r2SCAN run on Cd2OS [Cm] (remark: without LO-TO splitting) finished: top zone-centre optical mode = 442 cm⁻¹
MACE-MPA-0 (machine-learned potential) run on Pb2BiNaO6 [P4mm, No. 99] (remark: without LO-TO splitting) finished: top zone-centre optical mode = 617 cm⁻¹